First-principles data

derived from HSE06, and from the study of doping limits (r2SCAN, against HSE06's band edges) run on Ag4Hg4V3O12(AsO4) (C2, monoclinic) finished: span between the two doping limits = 0.59 eV
derived from HSE06, and from the study of doping limits (r2SCAN, against HSE06's band edges) run on PrInO3 (P6_3cm, hexagonal) finished: span between the two doping limits = 3.35 eV
derived from HSE06, and from the study of doping limits (r2SCAN+rVV10, against HSE06's band edges) run on Li2MgSnSe4 (Aem2, orthorhombic) finished: span between the two doping limits = 0.70 eV